Simulation summary

1. Mn3Fe4V6O24 (P-1): r2SCAN+U mean Bader charge (Mn) 1.61 e, mean Bader charge (Fe) 2.00 e, mean Bader charge (V) 2.30 e, mean Bader charge (O) -1.11 e
2. Y-Ru-Ag compound Y₂RuAg (Fm-3m): r²SCAN mean Bader charge (Y) 1.55 e, mean Bader charge (Ru) -1.93 e, mean Bader charge (Ag) -1.17 e
3. Ca-Ir-Al compound Ca₃Ir₂Al₂ (Pbcm): r²SCAN mean Bader charge (Ca) 1.33 e, mean Bader charge (Ir) -2.97 e, mean Bader charge (Al) 0.97 e
4. La-Mg-Al compound La₃MgAl₂ (P-3m1): r²SCAN mean Bader charge (La) 0.99 e, mean Bader charge (Mg) 0.11 e, mean Bader charge (Al) -1.54 e
5. Y-Sc-Pd compound YScPd₂ (P4/mmm): r²SCAN mean Bader charge (Y) 1.65 e, mean Bader charge (Sc) 1.59 e, mean Bader charge (Pd) -1.62 e
6. barium rhodium gold antimonide (Ba₈RhAu₂Sb) (P2/m): r²SCAN mean Bader charge (Ba) 0.94 e, mean Bader charge (Rh) -2.01 e, mean Bader charge (Au) -1.78 e, mean Bader charge (Sb) -1.96 e
7. palladium tin selenide (PdSnSe₄) (C2/m): r2SCAN+rVV10 mean Bader charge (Pd) 0.33 e, mean Bader charge (Sn) 1.34 e, mean Bader charge (Se) -0.42 e
8. HfTeS (C2/m): r2SCAN+rVV10 mean Bader charge (Hf) 2.02 e, mean Bader charge (Te) -0.84 e, mean Bader charge (S) -1.18 e
9. barium gold oxide (BaAu₂O₄) (I4₁/a): r²SCAN mean Bader charge (Ba) 1.64 e, mean Bader charge (Au) 1.14 e, mean Bader charge (O) -0.98 e
10. Sr-Au-Bi compound SrAu₁₀Bi (Pmmm): r²SCAN mean Bader charge (Sr) 1.52 e, mean Bader charge (Au) -0.21 e, mean Bader charge (Bi) 0.62 e
11. CaSeHI (P6₃mc): r2SCAN+rVV10 mean Bader charge (Ca) 1.53 e, mean Bader charge (H) -0.03 e, mean Bader charge (Se) -0.73 e, mean Bader charge (I) -0.76 e
12. C₂H₈Cl₅Hg₂N (P2₁/c): r2SCAN+rVV10 mean Bader charge (N) -1.11 e, mean Bader charge (H) 0.18 e, mean Bader charge (Hg) 0.92 e, mean Bader charge (C) 0.25 e, mean Bader charge (Cl) -0.53 e
13. zirconium tin silicide (Zr₅Sn₃Si) (P6₃/mcm): r²SCAN mean Bader charge (Zr) 1.19 e, mean Bader charge (Sn) -1.51 e, mean Bader charge (Si) -1.43 e
14. lanthanum cobalt aluminum carbide (La₂Co₂Al₂C) (C2/m): r²SCAN mean Bader charge (La) 1.45 e, mean Bader charge (Co) -1.40 e, mean Bader charge (Al) 0.58 e, mean Bader charge (C) -1.25 e
15. V-Rh-Pt compound VRh₄Pt (Cmmm): r²SCAN mean Bader charge (V) 1.35 e, mean Bader charge (Rh) -0.17 e, mean Bader charge (Pt) -0.66 e
16. Ca-Au-Ga-Al compound Ca₂AuGa₄Al₃ (P-4m2): r²SCAN mean Bader charge (Ca) 1.39 e, mean Bader charge (Au) -1.24 e, mean Bader charge (Ga) -1.20 e, mean Bader charge (Al) 1.08 e